DFT results

1. half-Heusler ZrPdSn: r²SCAN single-axis rms displacement u_rms (Zr, 0 K) 0.035 Å, single-axis rms displacement u_rms (Pd, 0 K) 0.035 Å, single-axis rms displacement u_rms (Sn, 0 K) 0.034 Å
2. ScAlCO (P63mc): r²SCAN single-axis rms displacement u_rms (Sc, 0 K) 0.040 Å, single-axis rms displacement u_rms (Al, 0 K) 0.043 Å, single-axis rms displacement u_rms (C, 0 K) 0.051 Å, single-axis rms displacement u_rms (O, 0 K) 0.052 Å
3. LiHgPO4 (P-421m): r2SCAN+rVV10 single-axis rms displacement u_rms (Li, 0 K) 0.081 Å, single-axis rms displacement u_rms (Hg, 0 K) 0.035 Å, single-axis rms displacement u_rms (P, 0 K) 0.042 Å, single-axis rms displacement u_rms (O, 0 K) 0.062 Å
4. SrAgTeF (P4/nmm): r²SCAN single-axis rms displacement u_rms (Ag, 0 K) 0.052 Å, single-axis rms displacement u_rms (Sr, 0 K) 0.044 Å, single-axis rms displacement u_rms (Te, 0 K) 0.040 Å, single-axis rms displacement u_rms (F, 0 K) 0.065 Å
5. weberite Pb2Sb2O7 (Ima2): r²SCAN single-axis rms displacement u_rms (Pb, 0 K) 0.036 Å, single-axis rms displacement u_rms (Sb, 0 K) 0.029 Å, single-axis rms displacement u_rms (O, 0 K) 0.059 Å
6. K3Y(BO3)2 (Pnnm): r²SCAN single-axis rms displacement u_rms (K, 0 K) 0.064 Å, single-axis rms displacement u_rms (Y, 0 K) 0.037 Å, single-axis rms displacement u_rms (B, 0 K) 0.054 Å, single-axis rms displacement u_rms (O, 0 K) 0.065 Å
7. YSbS3 (P21/m): r2SCAN+rVV10 single-axis rms displacement u_rms (Y, 0 K) 0.041 Å, single-axis rms displacement u_rms (Sb, 0 K) 0.040 Å, single-axis rms displacement u_rms (S, 0 K) 0.052 Å
8. ordered CaSe0.75S0.25 (P4/mmm): r2SCAN+rVV10 single-axis rms displacement u_rms (Ca, 0 K) 0.051 Å, single-axis rms displacement u_rms (Se, 0 K) 0.042 Å, single-axis rms displacement u_rms (S, 0 K) 0.054 Å
9. BiInIrO6 (P-31c): r²SCAN single-axis rms displacement u_rms (Bi, 0 K) 0.034 Å, single-axis rms displacement u_rms (In, 0 K) 0.036 Å, single-axis rms displacement u_rms (Ir, 0 K) 0.028 Å, single-axis rms displacement u_rms (O, 0 K) 0.059 Å
10. Cd4ZnTe5 (R3m): r2SCAN+rVV10 single-axis rms displacement u_rms (Cd, 0 K) 0.049 Å, single-axis rms displacement u_rms (Zn, 0 K) 0.053 Å, single-axis rms displacement u_rms (Te, 0 K) 0.043 Å
11. Sc6TeO12 (R-3): r²SCAN single-axis rms displacement u_rms (Sc, 0 K) 0.041 Å, single-axis rms displacement u_rms (Te, 0 K) 0.027 Å, single-axis rms displacement u_rms (O, 0 K) 0.054 Å
12. CsPdF3 (Pm-3m): r²SCAN single-axis rms displacement u_rms (Cs, 0 K) 0.042 Å, single-axis rms displacement u_rms (Pd, 0 K) 0.035 Å, single-axis rms displacement u_rms (F, 0 K) 0.067 Å
13. CoNb4S8 (P63/mmc): r²SCAN single-axis rms displacement u_rms (Co, 0 K) 0.044 Å, single-axis rms displacement u_rms (Nb, 0 K) 0.034 Å, single-axis rms displacement u_rms (S, 0 K) 0.045 Å
14. SrIn2Se2S2 (Cccm): r2SCAN+rVV10 single-axis rms displacement u_rms (Sr, 0 K) 0.047 Å, single-axis rms displacement u_rms (In, 0 K) 0.042 Å, single-axis rms displacement u_rms (Se, 0 K) 0.045 Å, single-axis rms displacement u_rms (S, 0 K) 0.055 Å
15. BaMg2S3 (Immm): r²SCAN single-axis rms displacement u_rms (Ba, 0 K) 0.042 Å, single-axis rms displacement u_rms (Mg, 0 K) 0.058 Å, single-axis rms displacement u_rms (S, 0 K) 0.054 Å
16. Na2Al2Si3O10·2H2O (Fdd2): r²SCAN single-axis rms displacement u_rms (Na, 0 K) 0.068 Å, single-axis rms displacement u_rms (Al, 0 K) 0.045 Å, single-axis rms displacement u_rms (H, 0 K) 0.151 Å, single-axis rms displacement u_rms (Si, 0 K) 0.043 Å, single-axis rms displacement u_rms (O, 0 K) 0.065 Å